Computed values

Calculations on a film of I-42m Cu2CdGeSe4(001) on F-43m CdS(100) with r2SCAN+rVV10 with HSE06 band edges yield a VBO (Cu2CdGeSe4 − CdS) of 0.59 eV and a CBO (Cu2CdGeSe4 − CdS) of -0.69 eV.
With r2SCAN+U, we obtain for Fe4YCa2SbO12 (space group No. 2) a convex hull distance ΔE_hull of 0.0 meV/atom, a density of 4.78 g/cm³ and a ΔHf (incl. SOC) of -2.381 eV atom⁻¹.
Calculations on BiCeSrBaO6 (space group No. 2) with r2SCAN+rVV10 yield a bulk modulus of 121 GPa.
Calculations on AgRh2Sr6 (space group No. 162) with r2SCAN yield a ħω_p (intraband, unscreened) of 2.21 eV, a lowest bare plasma energy over all polarisations of 2.09 eV, a ħω of the lowest plasmon of 5.15 eV, a LSPR quality factor −ε′/ε″ (λ = 633 nm) of 0.39, a solar absorptance of an opaque sample of 45 % and a luminous transmittance T_lum for a 10 nm thin film of 45 %.